full matrix elements in PBEsol, on HSE06's bands run on CdLaSbO (space group P4/nmm, #129) finished: electron mobility μ_e (full matrix elements) = 28 cm2/V·s